Calculated properties

Calculations on Na2ZnGeO4 [Pc] with Boltzmann equation in the hybrid HSE06 yield an off-diagonal share of the lattice thermal conductivity at 300 K in an HSE06 BTE calculation of 4.91 %, a lattice thermal conductivity anisotropy ratio κ_max/κ_min at 300 K (BTE, HSE06) of 1.33, a HSE06 Boltzmann-transport lattice thermal conductivity κl along the poorest-conducting direction at 300 K of 6.10 W m-1 K-1, a HSE06 mean relative line width of the phonon modes at 300 K from the Peierls-Boltzmann equation of 2.11 % and a Tr(κph)/3 at 300 K at the HSE06 level of 7.1 W m-1 K-1.
Calculations on the barium copper indium fluoride BaCuInF7 [C2/c] with Boltzmann equation in the hybrid HSE06 yield an off-diagonal share of the lattice thermal conductivity at 300 K in an HSE06 BTE calculation of 29.86 % and a mean fractional phonon linewidth ⟨Γ/ω⟩ at T = 300 K from HSE06 of 4.8 %.
With Boltzmann equation in the hybrid HSE06, we obtain for Sc3AsTe3 [P2_1/m] an off-diagonal share of the lattice thermal conductivity at 300 K in an HSE06 BTE calculation of 3.56 % and a HSE06 mean relative line width of the phonon modes at 300 K from the Peierls-Boltzmann equation of 1.31 %.
With Boltzmann equation in the hybrid HSE06, we obtain for the manganese gallium oxide MnGa2O4 [Imma] an off-diagonal share of the lattice thermal conductivity at 300 K in an HSE06 BTE calculation of 2.97 % and a HSE06 mean relative line width of the phonon modes at 300 K from the Peierls-Boltzmann equation of 2.03 %.